BPtRh2Y in P4/mmm was studied in r²SCAN, where its permittivity at 633 nm (ε1) equals 7.4 and its permittivity at 633 nm (ε2) equals 30.
Within r2SCAN+rVV10, monolayer WSi2N4 on W(110) is found to have a unrelaxed work of separation of 0.429 J/m², a spacing of 3.424 Å, a work function of the contact of 4.896 eV and a change of vacuum level on adding the sheet of -0.971 eV.
Within GLLB-SC, GeHgLi2S2Se2 in Fmm2 ((001) biaxial strain, ε_∥ = +2%, ε_⊥ = 0) is found to have a mean electron mass of 0.20 m_e.
Al2GaMn in I4/mmm was studied in PBEsol+DMFT, where its largest lasting moment of a d shell in the paramagnet equals 1.770 μB and its largest instantaneous moment of a d shell equals 2.451 μB.
Within HSE06, AsBaISr in R3m ((11-20) biaxial strain, ε = -1.6%) is found to have a strain normal to the (11-20) plane of 1.011 %.
Substitutional iodine on the selenium site in GaSe2 in P1 (Wyckoff position 1a (0.4, 0.49, 0.43)) was studied in r2SCAN+rVV10 with HSE06 band edges, where its unpaired electrons (charge +1) equals 0.00, its unpaired electrons (charge 0) equals 1 and its unpaired electrons (charge -1) equals 0.00.
CoPt7 in I4/mmm was studied in SOGGA, where its calculated band gap equals 0.00 eV.
LaMgSn2 in P4/mmm was studied in r²SCAN, where its lattice constant a equals 4.881 Å, its lattice constant c equals 4.537 Å, its density equals 6.156 g/cm³ and its mean distance to the nearest neighbour equals 3.332 Å.